Simulation summary

With DFT-r2SCAN, we obtain for Ca₂BiO₆As (Cmc2₁, no. 36) a convex hull distance ΔE_hull of 0.0 meV atom⁻¹, an energy of cohesion of 4.94 eV atom⁻¹, a density of 5.20 g/cc and an energy of formation including the spin-orbit interaction of -2.263 eV atom⁻¹.
With DFT-r2SCAN, we obtain for PtNa₂TeO₆ (P3̄1c, no. 163) a convex hull distance ΔE_hull of 0.0 meV atom⁻¹, an energy of cohesion of 4.04 eV atom⁻¹, a density of 6.16 g/cc and an energy of formation including the spin-orbit interaction of -1.332 eV atom⁻¹.
With DFT-r2SCAN, we obtain for K₃PO₃Se (P2₁/m, no. 11) a convex hull distance ΔE_hull of 0.0 meV atom⁻¹, an energy of cohesion of 4.21 eV atom⁻¹ and a density of 2.77 g/cc.
Calculations on CsMoF4 (P21/c) with r²SCAN+U yield a convex hull distance ΔE_hull of 0.0 meV atom⁻¹ and a density of 4.65 g/cc.
With DFT-r2SCAN, we obtain for CeNpN2Te (I4mm) a convex hull distance ΔE_hull of 8 meV atom⁻¹, an energy of cohesion of 5.75 eV atom⁻¹, a density of 8.75 g/cc and an energy of formation including the spin-orbit interaction of -1.726 eV atom⁻¹.
With DFT-r2SCAN, we obtain for In₃GdS₆ (P2₁/m, no. 11) a convex hull distance ΔE_hull of 28 meV atom⁻¹, an energy of cohesion of 4.03 eV atom⁻¹ and a density of 5.26 g/cc. Measurements on In3GdS6 (orthorhombic, Pbam) find a density of 4.54 g/cm³ (directly measured density).
Calculations on VLiK₂O₄ (C2/m, no. 12) with DFT-r2SCAN yield a convex hull distance ΔE_hull of 0.0 meV atom⁻¹, an energy of cohesion of 4.86 eV atom⁻¹ and a density of 2.76 g/cc.
Calculations on C₁₂H₁₁N₃O (P2₁, no. 4) with r²SCAN+rVV10 yield a convex hull distance ΔE_hull of 280 meV atom⁻¹, an energy of cohesion of 5.02 eV atom⁻¹ and a density of 1.44 g/cc.
Calculations on AuRb₂Br₂Cl₂ (P1̄, no. 2) with r²SCAN+rVV10 yield a convex hull distance ΔE_hull of 59 meV atom⁻¹, an energy of cohesion of 2.93 eV atom⁻¹, a density of 4.32 g/cc and an energy of formation including the spin-orbit interaction of -1.346 eV atom⁻¹.
Calculations on WLaB₄ (Pbam, no. 55) with DFT-r2SCAN yield a convex hull distance ΔE_hull of 34 meV atom⁻¹, an energy of cohesion of 6.60 eV atom⁻¹, a density of 8.74 g/cc and an energy of formation including the spin-orbit interaction of -0.479 eV atom⁻¹.
With r²SCAN+U, we obtain for VMgP₂O₇ (P2₁/c, no. 14) a convex hull distance ΔE_hull of 9 meV atom⁻¹ and a density of 3.35 g/cc.
With DFT-r2SCAN, we obtain for Zr₂Y₂O₅Se₂ (I4/mmm, no. 139) a convex hull distance ΔE_hull of 43 meV atom⁻¹, an energy of cohesion of 6.81 eV atom⁻¹ and a density of 5.18 g/cc.
With r²SCAN+U, we obtain for MnGeF₆ (R3̄, no. 148) a convex hull distance ΔE_hull of 0.0 meV atom⁻¹ and a density of 3.94 g/cc.
With r²SCAN+U, we obtain for KMoP2O7 (P21/c) a convex hull distance ΔE_hull of 0.0 meV atom⁻¹ and a density of 3.30 g/cc.
With DFT-r2SCAN, we obtain for EuOHBr (C2/m, no. 12) a convex hull distance ΔE_hull of 0.0 meV atom⁻¹, an energy of cohesion of 4.31 eV atom⁻¹ and a density of 5.15 g/cc.
With r²SCAN+U, we obtain for CoK₂F₅ (Pmmm, no. 47) a convex hull distance ΔE_hull of 27 meV atom⁻¹ and a density of 2.87 g/cc.
Calculations on PdLiKF₆ (P312, no. 149) with DFT-r2SCAN yield a convex hull distance ΔE_hull of 15 meV atom⁻¹, an energy of cohesion of 3.61 eV atom⁻¹ and a density of 3.26 g/cc.
With r²SCAN+rVV10, we obtain for C₁₀H₉N₃O₂S (P1̄, no. 2) a convex hull distance ΔE_hull of 267 meV atom⁻¹, an energy of cohesion of 4.97 eV atom⁻¹ and a density of 1.59 g/cc.
Calculations on Cd₂LiNaCl₆ (R3, no. 146) with DFT-r2SCAN yield a convex hull distance ΔE_hull of 22 meV atom⁻¹, an energy of cohesion of 2.90 eV atom⁻¹ and a density of 3.36 g/cc.
With DFT-r2SCAN, we obtain for Cu3Mg(OH)6Cl2 (R-3m) a convex hull distance ΔE_hull of 0.0 meV atom⁻¹, an energy of cohesion of 3.81 eV atom⁻¹ and a density of 3.43 g/cc.
Calculations on Ba4AsNI2 (P2/m) with r²SCAN+rVV10 yield a convex hull distance ΔE_hull of 60 meV atom⁻¹, an energy of cohesion of 3.93 eV atom⁻¹, a density of 5.09 g/cc and an energy of formation including the spin-orbit interaction of -1.468 eV atom⁻¹.
With r²SCAN+rVV10, we obtain for Li2AcPuSe4 (P2/m) a convex hull distance ΔE_hull of 61 meV atom⁻¹, an energy of cohesion of 4.52 eV atom⁻¹, a density of 6.44 g/cc and an energy of formation including the spin-orbit interaction of -1.809 eV atom⁻¹.
Calculations on ZrZn₂F₈ (C2/m, no. 12) with DFT-r2SCAN yield a convex hull distance ΔE_hull of 71 meV atom⁻¹, an energy of cohesion of 4.60 eV atom⁻¹ and a density of 4.45 g/cc.
With r²SCAN+rVV10, we obtain for PuHg₃O₂F₆ (Cmmm, no. 65) a convex hull distance ΔE_hull of 0.0 meV atom⁻¹, an energy of cohesion of 3.62 eV atom⁻¹, a density of 9.04 g/cc and an energy of formation including the spin-orbit interaction of -2.217 eV atom⁻¹.